At the PBEsol+D3 level, the magnesium mercury telluride MgHgTe2 (P-4m2, #115) shows a unit cell volume of 129.8 Å³ and a number of formula units Z of 1. According to PET-OMat-S (machine-learned potential), SnSi5 (P3m1) has a unit cell volume (Z = 1) of 136.1 Å³.